Simulation summary

Task: estimate the MACE-MPA-0 (machine-learned potential) result for rhombohedral SnAl2PtO6 in R3, rhombohedral.
Answer: volume of the conventional unit cell (hexagonal axes, Z = 3) 319.7 Å³ and volume per atom 10.66 Å³

Task: estimate the BLYP result for PbCl2-type thorium dioxide.
Answer: volume of the unit cell (Z = 4) 174.6 Å³ and volume per atom 14.55 Å³

Task: estimate the HSE06+D3(BJ) result for trigonal HfSeTe in P3m1, trigonal.
Answer: unit-cell volume 233.2 Å³ and number of atoms in the cell 9

Task: estimate the rev-vdW-DF2 result for orthorhombic MoWP2I2 in Pmc2_1, orthorhombic.
Answer: unit cell volume 266.9 Å³ and number of formula units Z 2

Q: What does PBE give for rutile germanium dioxide in P4_2/mnm, tetragonal?
A: The unit cell volume is 57.82 Å³ and the number of atoms in the cell is 6.

Task: estimate the r2SCAN result for Zr4Pt2O in I4/mmm.
Answer: unit cell volume 260.4 Å³ and number of atoms in the cell 14

Task: estimate the r2SCAN result for trigonal Ga2ZnRh3 in P-3m1, trigonal.
Answer: volume of the unit cell 80.34 Å³ and number of atoms in the cell 6

Q: What does optB88-vdW give for δ1-molybdenum mononitride?
A: The unit cell volume (2 atoms) is 20.59 Å³.

Q: What does PBEsol give for rhombohedral GaAlN2 in R-3m, rhombohedral?
A: The unit cell volume (hexagonal axes) is 107.6 Å³ and the number of atoms in the cell is 12.

Q: What does r2SCAN give for monoclinic Lu3LaO6 in P2_1/m, monoclinic?
A: The unit-cell volume (Z = 2) is 271.8 Å³ and the volume per atom is 13.59 Å³.

Q: What does r2SCAN give for tetragonal CrAl3Mg8Ag4Te16 in P-4m2, tetragonal?
A: The cell volume V (Z = 1) is 1032 Å³ and the volume per atom is 32.26 Å³.

Task: estimate the HSE06 result for tetragonal ZrCdAg2O4 in I-4, tetragonal.
Answer: unit cell volume (Z = 2) 266.9 Å³